1. LaYRhGa [No. 38]: r²SCAN modulus of rigidity (G) 25.5 GPa, elastic modulus 68.4 GPa, negative ratio of transverse to axial strain 0.34, density 6.85 g/cm³, bulk modulus 71.1 GPa, universal anisotropy index (5G_V/GR + KV/KR − 6) 0.55
2. LiHfAu4 [No. 12]: r²SCAN modulus of rigidity (G) 38 GPa, elastic modulus 103 GPa
3. FeCo4Ga [No. 12]: r²SCAN modulus of rigidity (G) 86 GPa, elastic modulus 223 GPa
4. zinc hydrogen sulfate [No. 14]: r²SCAN modulus of rigidity (G) 22.1 GPa, elastic modulus 56.0 GPa, negative ratio of transverse to axial strain 0.26, density 2.97 g/cm³, bulk modulus 34.6 GPa, universal anisotropy index (5G_V/GR + KV/KR − 6) 0.88
5. CuP15 [No. 2]: r2SCAN+rVV10 modulus of rigidity (G) 24.8 GPa, elastic modulus 58.2 GPa, negative ratio of transverse to axial strain 0.17, density 2.79 g/cm³, bulk modulus 19.3 GPa, universal anisotropy index (5G_V/GR + KV/KR − 6) 3.8
6. BaAl2O4 [P6322]: r²SCAN modulus of rigidity (G) 39.9 GPa, elastic modulus 105 GPa, negative ratio of transverse to axial strain 0.31, density 4.06 g/cm³, bulk modulus 93.1 GPa, universal anisotropy index (5G_V/GR + KV/KR − 6) 0.75; vs experimental value: BaAl2O4 (P63): density 3.99 g/cm³
7. Nb3Te2 [No. 139]: r2SCAN+rVV10 modulus of rigidity (G) 33 GPa, elastic modulus 84 GPa
8. LaCd2 [No. 191]: r²SCAN modulus of rigidity (G) 25 GPa, elastic modulus 63 GPa
9. CaMoB4 [No. 191]: r²SCAN modulus of rigidity (G) 197 GPa, elastic modulus 446 GPa, negative ratio of transverse to axial strain 0.13, density 4.95 g/cm³, bulk modulus 200 GPa, universal anisotropy index (5G_V/GR + KV/KR − 6) 0.16
10. Hf3Co2Si3 [No. 63]: r²SCAN modulus of rigidity (G) 112 GPa, elastic modulus 278 GPa
11. Ba2N2S [No. 15]: r2SCAN+rVV10 modulus of rigidity (G) 26.8 GPa, elastic modulus 67.7 GPa, negative ratio of transverse to axial strain 0.26, density 4.60 g/cm³, bulk modulus 47.7 GPa, universal anisotropy index (5G_V/GR + KV/KR − 6) 1.7
12. MgZnSnSiAs4 [I-4]: r2SCAN+rVV10 modulus of rigidity (G) 32 GPa, elastic modulus 83 GPa
13. NbVS2 [No. 62]: r²SCAN modulus of rigidity (G) 78.6 GPa, elastic modulus 182 GPa, negative ratio of transverse to axial strain 0.16, density 5.45 g/cm³, bulk modulus 89.5 GPa, universal anisotropy index (5G_V/GR + KV/KR − 6) 0.35
14. ZrPtAl [No. 189]: r²SCAN modulus of rigidity (G) 54.2 GPa, elastic modulus 146 GPa, negative ratio of transverse to axial strain 0.35, density 9.78 g/cm³, bulk modulus 165 GPa, universal anisotropy index (5G_V/GR + KV/KR − 6) 2.0
15. Ti3V2Ge3 [No. 193]: r²SCAN modulus of rigidity (G) 91 GPa, elastic modulus 225 GPa
16. CoNbO4 [C2/m]: r2SCAN+rVV10 modulus of rigidity (G) 80 GPa, elastic modulus 212 GPa